C6H8MnN2O4S (space group Cmcm) was studied in HSE06 hybrid DFT, where its calculated smallest valence-to-conduction band separation at the same k-point equals 4.11 eV.